Q: What does r²SCAN give for ruthenium gallium antimonide (Ru6Ga5Sb) (#71)?
A: The ρλ product along the least favorable axis is 9.27 ×10⁻¹⁶ Ω m².